| formula | space group | functional | width of the hyperbolic range of photon energy [eV] | chroma C* | lightness L* | redness a* | yellowness b* | least plasma energy over polarisations [eV] |
|---|---|---|---|---|---|---|---|---|
| Ba5Cu42P10 | P4/mmm, #123 | r2SCAN meta-GGA | 0.00 | 7 | 75 | 0.00 | 7 | 2.56 |
| α-PbO2-type iridium(IV) oxide | - | r2SCAN meta-GGA | 0.00 | 8 | 58 | 8 | 2 | 1.44 |
| Th2SeS2 | C2/m | r2SCAN meta-GGA | 0.00 | 16 | 43 | 10 | -13 | 2.41 |
| Mg2Cd | I4_1/amd, #141 | r2SCAN meta-GGA | 0.00 | 0.00 | 95 | 0.00 | 0.00 | 6.89 |
| PdTe2 (palladium ditelluride) | P-3m1, #164 | r2SCAN+rVV10 | 0.00 | 3 | 91 | -1 | 3 | 5.29 |
| MgZn | P6_3/mmc, #194 | r2SCAN meta-GGA | 0.00 | 1 | 94 | -1 | 1 | 6.06 |
| Pd4HgPb7 | P-43m, #215 | r2SCAN meta-GGA | 0.00 | 10 | 90 | -1 | 10 | 5.25 |
| Mg2Ga2N | P-3m1, #164 | r2SCAN+rVV10 | 1.03 | 2 | 86 | -2 | 0.00 | 3.07 |
| BaGe2 (barium digermanide) | P-3m1, #164 | r2SCAN meta-GGA | 0.00 | 4 | 73 | 2 | -3 | 1.04 |
| ScNiC | P4_2/mmc, #131 | r2SCAN+rVV10 | 0.16 | 2 | 73 | 2 | 1 | 0.85 |